{"formula": "triclinic InZn₃CuS₅", "sg": "P1, no. 1", "xc": "r²SCAN + SOC", "remark": "The undoped crystal's own electrons and holes change the coefficient by 10 μV/K or more up to 10¹⁸ per cm³ at 900 K, and the second set's often at heavier doping and lower temperature too. Those values hang on the gap, and on giving electrons and holes the same relaxation time. r2SCAN usually makes a gap too narrow. HSE06 gives these bands a gap of 2.18 eV", "intrinsic conductivity normalised by the relaxation time τ at 900 K [×10¹⁸ per Ω m s]": 0.0027}
{"formula": "tetragonal In₃Cs₂", "sg": "I4/mmm, no. 139", "xc": "r²SCAN + SOC", "remark": "The undoped crystal's own electrons and holes change the coefficient by 10 μV/K or more up to 10²⁰ per cm³ at 300 K, up to 10²⁰ at 600 K and up to 10²⁰ at 900 K, and the second set's often at heavier doping and lower temperature too. Those values, of which some even have their sign reversed, hang on the overlap, and on giving electrons and holes the same relaxation time. r2SCAN can close a real gap. HSE06 gives these bands a gap of 0.16 eV", "undoped conductivity σ along lattice vector a divided by scattering time τ at 300 K [×10¹⁸ per Ω m s]": 5.2, "undoped conductivity σ along lattice vector a divided by scattering time τ at 600 K [×10¹⁸ per Ω m s]": 9.9, "undoped conductivity σ along lattice vector a divided by scattering time τ at 900 K [×10¹⁸ per Ω m s]": 14, "intrinsic electrical conductivity in the c direction divided by the relaxation time at 300 K [×10¹⁸ per Ω m s]": 0.26, "intrinsic electrical conductivity in the c direction divided by the relaxation time at 600 K [×10¹⁸ per Ω m s]": 0.87, "intrinsic electrical conductivity in the c direction divided by the relaxation time at 900 K [×10¹⁸ per Ω m s]": 2.2}
{"formula": "monoclinic HgCu₂SiTe₂Se₂", "sg": "C2, no. 5", "xc": "r²SCAN + SOC", "remark": "The undoped crystal's own electrons and holes change the coefficient by 10 μV/K or more up to 10¹⁹ per cm³ at 600 K and up to 10²⁰ at 900 K, and the second set's often at heavier doping and lower temperature too. Those values, of which some even have their sign reversed, hang on the gap, and on giving electrons and holes the same relaxation time. r2SCAN usually makes a gap too narrow. HSE06 gives these bands a gap of 0.76 eV", "smallest eigenvalue of the σ/τ tensor at zero doping and 300 K [×10¹⁸ per Ω m s]": 0.013, "smallest eigenvalue of the σ/τ tensor at zero doping and 600 K [×10¹⁸ per Ω m s]": 0.26, "smallest eigenvalue of the σ/τ tensor at zero doping and 900 K [×10¹⁸ per Ω m s]": 0.98}
{"formula": "orthorhombic Sb₂Se₃", "sg": "Fdd2, no. 43", "xc": "HSE06 + SOC", "intrinsic conductivity normalised by the relaxation time τ at 300 K [×10¹⁸ per Ω m s]": 0.00075, "intrinsic conductivity normalised by the relaxation time τ at 600 K [×10¹⁸ per Ω m s]": 0.10, "intrinsic conductivity normalised by the relaxation time τ at 900 K [×10¹⁸ per Ω m s]": 0.77}
{"formula": "AgCuIn2Te2Se2", "sg": "C2", "xc": "HSE06 + SOC", "intrinsic conductivity per unit relaxation time (σ/τ) along the best-conducting principal axis at T = 600 K [×10¹⁸ per Ω m s]": 0.0053, "intrinsic conductivity per unit relaxation time (σ/τ) along the best-conducting principal axis at T = 900 K [×10¹⁸ per Ω m s]": 0.081, "undoped σ/τ along the second-best conducting axis at 600 K [×10¹⁸ per Ω m s]": 0.0046, "undoped σ/τ along the second-best conducting axis at 900 K [×10¹⁸ per Ω m s]": 0.073, "smallest eigenvalue of the σ/τ tensor at zero doping and 600 K [×10¹⁸ per Ω m s]": 0.0045, "smallest eigenvalue of the σ/τ tensor at zero doping and 900 K [×10¹⁸ per Ω m s]": 0.072}
{"formula": "trigonal P", "sg": "P3̄m1, no. 164", "xc": "r²SCAN + SOC", "remark": "The undoped crystal's own electrons and holes change the coefficient by 10 μV/K or more up to 10¹⁹ per cm³ at 600 K and up to 10²⁰ at 900 K, and the second set's often at heavier doping and lower temperature too. Those values, of which some even have their sign reversed, hang on the gap, and on giving electrons and holes the same relaxation time. r2SCAN usually makes a gap too narrow. HSE06 gives these bands a gap of 0.81 eV", "undoped conductivity σ along lattice vector a divided by scattering time τ at 300 K [×10¹⁸ per Ω m s]": 0.0071, "undoped conductivity σ along lattice vector a divided by scattering time τ at 600 K [×10¹⁸ per Ω m s]": 0.55, "undoped conductivity σ along lattice vector a divided by scattering time τ at 900 K [×10¹⁸ per Ω m s]": 2.9, "intrinsic electrical conductivity in the c direction divided by the relaxation time at 300 K [×10¹⁸ per Ω m s]": 0.0093, "intrinsic electrical conductivity in the c direction divided by the relaxation time at 600 K [×10¹⁸ per Ω m s]": 0.70, "intrinsic electrical conductivity in the c direction divided by the relaxation time at 900 K [×10¹⁸ per Ω m s]": 3.7}
{"formula": "orthorhombic K₂GeAs₂", "sg": "Ibam, no. 72", "xc": "HSE06 + SOC", "intrinsic conductivity normalised by the relaxation time τ at 900 K [×10¹⁸ per Ω m s]": 0.00060}
{"formula": "β-GaSe", "sg": "P6₃/mmc, no. 194", "xc": "HSE06 + SOC", "undoped conductivity σ along lattice vector a divided by scattering time τ at 900 K [×10¹⁸ per Ω m s]": 6.4e-05, "intrinsic electrical conductivity in the c direction divided by the relaxation time at 900 K [×10¹⁸ per Ω m s]": 0.00012}